Calculated properties

| Formula | Symmetry | Functional | Result |
|---|---|---|---|
| AlGaNAs | Pc | PET-MAD-S 1.6 (machine-learned potential) | volume of the conventional unit cell 278.5 Å³; number of atoms in the cell 16; volume per atom 17.41 Å³ |
| Sr2Cu2TiSe5 | C2/m | PBEsol | volume of the conventional unit cell 440.3 Å³; number of atoms in the cell 20 |
| Al3W | I4/mmm | r2SCAN | volume of the conventional unit cell (8 atoms) 119.4 Å³; volume per atom 14.92 Å³ |
| cubic antiperovskite SnBa3O | - | PBEsol | volume of the conventional unit cell (Z = 1) 156.5 Å³ |
| Cd2Mg3O5 | R-3m | r2SCAN | volume of the conventional unit cell (hexagonal axes) 324.3 Å³; number of atoms in the cell 30; volume per atom 10.81 Å³ |
| Cu2Mn3Te4 | I-42m | r²SCANh | volume of the conventional unit cell 478.6 Å³; number of atoms in the cell 18 |
| LaLi3CSe | P3m1 | PBE | volume of the conventional unit cell (6 atoms) 95.86 Å³ |
| IrZrMg2 | F-43m | r2SCAN | volume of the conventional unit cell (16 atoms) 284.5 Å³; volume per atom 17.78 Å³ |
| Ba2O3 | P4/nmm | r2SCAN | volume of the conventional unit cell 186.8 Å³; number of formula units Z 2 |
| ScKFr2Cl6 | Fm-3m | PBEsol | volume of the conventional unit cell (Z = 4) 1280 Å³ |
| AuAgTi6 | I4/mmm | PBE | volume of the conventional unit cell 272.6 Å³; number of formula units Z 2 |
| SnTi3O8 | Immm | MS-B86bl | volume of the conventional unit cell 267.2 Å³; number of formula units Z 2 |
| SnTi5 | Cmmm | r2SCAN | volume of the conventional unit cell (Z = 2) 213.5 Å³ |
| rhombohedral Bi | - | PBE | volume of the conventional unit cell (hexagonal axes) 220.7 Å³; number of atoms in the cell 6 |
| GaAlLi2O4 | C2221 | MACE-MPA-0 (machine-learned potential) | volume of the conventional unit cell 362.4 Å³; number of formula units Z 4; volume per atom 11.32 Å³ |
| Ga2O3 | R3m | r2SCAN | volume of the conventional unit cell (hexagonal axes) 152.8 Å³; number of atoms in the cell 15 |